Compound	Space group	Method	Result
tetragonal In3GaSn4	P4/mmm	r2SCAN meta-GGA	conventional cell volume (8 atoms) 206.2 Å³
V3O5	P2/c	HSE06 hybrid DFT	unit cell volume (Z = 4) 327.0 Å³